Calculated properties

Crystal, Symmetry, System, Functional, CBM effective mass [m₀]
Na₃H₅Se₄O₁₆, No. 2, -, DFT-r2SCAN, 0.65
Ca2HgO3, P-3m1, -, DFT-HSE06, 0.40
Sr₄AsI₅, No. 12, -, r2SCAN+rVV10, 0.53
ordered K₀.₅Na₀.₅MgSb, No. 99, -, r2SCAN+rVV10, 0.55
KMg₄Sb₃, No. 166, -, DFT-HSE06, 0.29
NaTlCO3, C2/m, -, DFT-r2SCAN, 0.47
BaAu₂SiSe₄, No. 20, carriers: electrons, "HSE06 with spin-orbit coupling where it matters, over all directions", 0.32
SrInClBr₂, No. 11, -, WC, 0.93